With HSE06 + spin-orbit coupling, we obtain for Rh5Sc2GeB2 (P4/mbm, No. 127) a carrier concentration n = p in the undoped material at room temperature of 5e+21 cm^-3, a carrier concentration n = p in the undoped material at 600 K of 5.1e+21 cm^-3 and a carrier concentration n = p in the undoped material at 900 K of 5.1e+21 cm^-3.